Simulation summary

PET-MAD-S 1.6 (machine-learned potential) predicts that trigonal Sn6Se5Te (space group No. 164) has a unit cell volume (Z = 1) of 338.8 Å³ and a volume per atom of 28.24 Å³.
r2SCANh predicts that orthorhombic Tl2Cu2SnTe4 (space group No. 42) has a cell volume V (Z = 4) of 1051 Å³.
r2SCAN gives orthorhombic Zn2AlO2N (space group No. 36) a unit cell volume of 270.5 Å³ and a number of atoms in the cell of 24.
PBEsol gives HfOsCoGa (space group F-43m) a conventional cell volume of 228.9 Å³ and a number of formula units Z of 4.